Simulation summary

formula	symmetry	method	result
GdAuSn	No. 186	r2SCAN	shear modulus μ 46.3 GPa; elastic modulus 117 GPa; Poisson's coefficient ν 0.27; crystal density 10.9 g/cc; bulk modulus −V(∂P/∂V) 82.0 GPa; universal anisotropy 0.22
CuMn2WO6	P1	r2SCAN+U+rVV10	shear modulus μ 45.7 GPa; elastic modulus 122 GPa
C8H8O6Zn	No. 15	r2SCAN+rVV10	shear modulus μ 9.6 GPa; elastic modulus 25.9 GPa; Poisson's coefficient ν 0.35; crystal density 2.09 g/cc; bulk modulus −V(∂P/∂V) 28.1 GPa; universal anisotropy 2.4
Hf3VZn8	No. 160	r2SCAN	shear modulus μ 75.2 GPa; elastic modulus 187 GPa; Poisson's coefficient ν 0.25; crystal density 9.85 g/cc; bulk modulus −V(∂P/∂V) 123 GPa; universal anisotropy 0.01
Na3Ca2TaO6	Fddd	r2SCAN	shear modulus μ 60.1 GPa; elastic modulus 148 GPa; Poisson's coefficient ν 0.23; crystal density 4.65 g/cc; bulk modulus −V(∂P/∂V) 92.8 GPa; universal anisotropy 0.26
Sr3Mg7Sn4	No. 12	r2SCAN	shear modulus μ 29.1 GPa; elastic modulus 70.4 GPa; Poisson's coefficient ν 0.21; crystal density 3.92 g/cc; bulk modulus −V(∂P/∂V) 39.6 GPa; universal anisotropy 0.31
Tl2NpO6	No. 60	r2SCAN	shear modulus μ 23 GPa; elastic modulus 60 GPa
YPt2Al4	No. 62	r2SCAN	shear modulus μ 55.8 GPa; elastic modulus 146 GPa; Poisson's coefficient ν 0.31; crystal density 8.04 g/cc; bulk modulus −V(∂P/∂V) 128 GPa; universal anisotropy 0.44
TaNb6In	No. 200	r2SCAN	shear modulus μ 70.0 GPa; elastic modulus 185 GPa; Poisson's coefficient ν 0.32; crystal density 9.57 g/cc; bulk modulus −V(∂P/∂V) 174 GPa; universal anisotropy 0.04
TaRh6In5	No. 65	r2SCAN	shear modulus μ 69.1 GPa; elastic modulus 184 GPa; Poisson's coefficient ν 0.33; crystal density 11.6 g/cc; bulk modulus −V(∂P/∂V) 178 GPa; universal anisotropy 0.57
Sc4HfN5	Immm	r2SCAN	shear modulus μ 179 GPa; elastic modulus 424 GPa
Hf2Ti3Zn3	No. 47	r2SCAN	shear modulus μ 52.7 GPa; elastic modulus 136 GPa; Poisson's coefficient ν 0.29; crystal density 8.43 g/cc; bulk modulus −V(∂P/∂V) 106 GPa; universal anisotropy 1.2
Ca2CuZnSn2	P3m1	r2SCAN	shear modulus μ 35 GPa; elastic modulus 86 GPa
CoRh3Al10	P63/mmc	r2SCAN	shear modulus μ 91 GPa; elastic modulus 226 GPa
SrAlSb	Pnma	r2SCAN+rVV10	shear modulus μ 23.9 GPa; elastic modulus 60.2 GPa; Poisson's coefficient ν 0.26; crystal density 4.32 g/cc; bulk modulus −V(∂P/∂V) 41.3 GPa; universal anisotropy 0.43
Mg14GaAl	No. 187	r2SCAN	shear modulus μ 20 GPa; elastic modulus 51.7 GPa
C7H8ClCuN3O2	No. 2	r2SCAN+rVV10	shear modulus μ 8.6 GPa; elastic modulus 22.6 GPa; Poisson's coefficient ν 0.32; crystal density 2.09 g/cc; bulk modulus −V(∂P/∂V) 18.3 GPa; universal anisotropy 5.1
Sr2CaAu	No. 63	r2SCAN	shear modulus μ 6.4 GPa; elastic modulus 17.5 GPa; Poisson's coefficient ν 0.35; crystal density 4.44 g/cc; bulk modulus −V(∂P/∂V) 19.6 GPa; universal anisotropy 2.6
Sc2TaC2	P-3m1	r2SCAN	shear modulus μ 88 GPa; elastic modulus 218 GPa
Th2Ga	No. 140	r2SCAN	shear modulus μ 32.7 GPa; elastic modulus 85.3 GPa; Poisson's coefficient ν 0.30; crystal density 10.6 g/cc; bulk modulus −V(∂P/∂V) 72.4 GPa; universal anisotropy 0.36
NbVO5	No. 129	r2SCAN	shear modulus μ 48 GPa; elastic modulus 123 GPa
Ba2CuS3	No. 71	r2SCAN	shear modulus μ 27 GPa; elastic modulus 68 GPa
Hf6O	R-3	r2SCAN	shear modulus μ 78.0 GPa; elastic modulus 196 GPa; Poisson's coefficient ν 0.26; crystal density 13.3 g/cc; bulk modulus −V(∂P/∂V) 135 GPa; universal anisotropy 0.12
Cs2In2O3	No. 14	r2SCAN	shear modulus μ 20 GPa; elastic modulus 52 GPa